trigonal Zr5Te6(11-20) deposited on monoclinic ZrS3(001) by r²SCAN+rVV10 => shortest distance across 2.43 Å, interface dipole -1.09 eV
monoclinic NbV8Mo [C2/m, No. 12] by DFT-r2SCAN => density 7.093 g/cm³, mean distance to the nearest neighbour 2.533 Å, lattice constant a 12.49 Å, lattice constant b 4.252 Å, lattice constant c 5.317 Å, β of the conventional cell 98.52 °
CsIn5Te8 [P2], temperature: 600, bands: hse06, carriers: holes, doping: 19 by AMSET without the carriers' screening of phonons (r²SCAN's bands fitted to HSE06's, with spin-orbit coupling) => mobility of holes at 600 K by AMSET 4 cm²/(V s), mobility of holes at 600 K by AMSET along the second-best axis 6 cm²/(V s), share of polar phonons in the pure crystal's scattering of holes at 600 K 85 %, rate at which polar phonons scatter holes in the pure crystal at 600 K 339.6 per ps, mobility with 10¹⁹ holes per cm³ at 600 K by AMSET 3 cm²/(V s), conductivity with 10¹⁹ holes per cm³ at 600 K by AMSET 6 S/cm
tetragonal K2Cu4NiCoS5 [I-4m2, No. 119] by DFT-r2SCAN => volume 17.6 Å³/atom